Computed values

[PET-OMat-S (machine-learned potential)] YScGaN3 (P3m1) (remark: without LO-TO splitting): ω_max(Γ) = 599 cm^-1
[HSE06] γ′-TiNi₃ (remark: without LO-TO splitting): ω_max(Γ) = 275 cm^-1
[HSE06] ScZrTaO6 (P42nm), +2.4% biaxial strain in the (001) plane (remark: without LO-TO splitting): ω_max(Γ) = 806 cm^-1
[r²SCAN] Li₄Ge₉O₂₀ (C2, monoclinic) (remark: has imaginary modes; without LO-TO splitting): ω_max(Γ) = 928 cm^-1
[PET-OMat-S (machine-learned potential)] Al₃NiS₆ (R3̄, rhombohedral) (remark: without LO-TO splitting): ω_max(Γ) = 370 cm^-1
[r²SCAN] GeO₂ (P2₁/c, monoclinic) (remark: without LO-TO splitting): ω_max(Γ) = 956 cm^-1; vs experimental value: GeO2 (rutile, P42/mnm): highest zone-centre phonon 870 cm⁻¹ (single crystal, B2g, Raman)
[r²SCAN] KAu(IO3)4 (P1) (remark: without LO-TO splitting): ω_max(Γ) = 824 cm^-1
[r²SCAN] Fe2HfGe (Fm-3m) (remark: without LO-TO splitting): ω_max(Γ) = 280 cm^-1
[EAM (force field)] CoNiAg (I4mm, tetragonal) (remark: without LO-TO splitting): ω_max(Γ) = 242 cm^-1
[r2SCAN+rVV10] MnSnS₄ (P2/m, monoclinic), +3% shear strain between [010] and [001] (remark: without LO-TO splitting): ω_max(Γ) = 357 cm^-1
[SevenNet-l3i5 (machine-learned potential)] CsMg₂Cd₂As₃ (Pmmm, orthorhombic) (remark: without LO-TO splitting): ω_max(Γ) = 229 cm^-1
[r²SCAN] Li4OsH6 (R-3c) (remark: without LO-TO splitting): ω_max(Γ) = 1958 cm^-1
[HSE06] Ti4W (I4/m) (remark: without LO-TO splitting): ω_max(Γ) = 286 cm^-1
[GGA-PBEsol] KZrTe₂ (R3m, rhombohedral) (remark: without LO-TO splitting): ω_max(Γ) = 226 cm^-1
[PET-OMat-S (machine-learned potential)] TiRh₃ (Pm3̄m, cubic) (remark: without LO-TO splitting): ω_max(Γ) = 212 cm^-1
[GGA-PBEsol] LiAlC (F4̄3m, cubic) (remark: without LO-TO splitting): ω_max(Γ) = 593 cm^-1
[PET-OMat-S (machine-learned potential)] Sc₂AuAg₃ (P4mm, tetragonal) (remark: without LO-TO splitting): ω_max(Γ) = 217 cm^-1
[r²SCAN] Y₂TiSnO₇ (Imma, orthorhombic) (remark: has imaginary modes; without LO-TO splitting): ω_max(Γ) = 785 cm^-1
[SevenNet-0 (machine-learned potential)] IrPt₈ (I4/mmm, tetragonal) (remark: without LO-TO splitting): ω_max(Γ) = 146 cm^-1
[GGA-PBEsol] SrTa2O6 (P4/mmm) (remark: without LO-TO splitting): ω_max(Γ) = 895 cm^-1
[PET-OMat-S (machine-learned potential)] RbCN (R3m, rhombohedral) (remark: without LO-TO splitting): ω_max(Γ) = 2094 cm^-1
[HSE06] Hf2InGa (P4/mmm) (remark: without LO-TO splitting): ω_max(Γ) = 204 cm^-1
[r²SCAN] MnCo₂Ge (Fm3̄m, cubic) (remark: without LO-TO splitting): ω_max(Γ) = 283 cm^-1
[GGA-PBEsol] CsLuS₂ (P6₃/mmc, hexagonal) (remark: without LO-TO splitting): ω_max(Γ) = 284 cm^-1